First-principles data

Task: estimate the DFT-PBEsol result for the (100) facet of D022 WNi3 (t_film = 7.1 Å).
Answer: density of states within about 0.2 eV of the Fermi level 0.718 states/eV per atom

Q: What does MS1 give for the (101) facet of VSn2 (I4/mcm, No. 140) (t_film = 10.3 Å)?
A: The density of states within about 0.2 eV of the Fermi level is 0.595 states/eV per atom.

Q: What does MS0 give for CaAgIn2 (R3m, No. 160)?
A: The density of states within about 0.2 eV of the Fermi level is 0.341 states/eV per atom and the mean Fermi velocity is 8.233 10⁵ m/s.

Task: estimate the BLYP result for BaLa2O2 (I4/mmm, No. 139) (at the lattice parameters of BaY2O2).
Answer: density of states within about 0.2 eV of the Fermi level 1.171 states/eV per atom

Q: What does BEEF-vdW give for the (110) facet of HfPdCu (I4mm, No. 107) (t_film = 9.5 Å)?
A: The density of states within about 0.2 eV of the Fermi level is 0.512 states/eV per atom.

Task: estimate the r²SCAN+rVV10 result for HfMoSnS6 (Cm, No. 8).
Answer: density of states within about 0.2 eV of the Fermi level 0.358 states/eV per atom

Task: estimate the DFT-HSE06 result for IrRh2 (P-3m1, No. 164).
Answer: density of states within about 0.2 eV of the Fermi level 0.865 states/eV per atom and mean Fermi velocity 6.870 10⁵ m/s

Task: estimate the HISS result for Ti2PdIn (P4/mmm, No. 123).
Answer: density of states within about 0.2 eV of the Fermi level 0.854 states/eV per atom and mean Fermi velocity 3.907 10⁵ m/s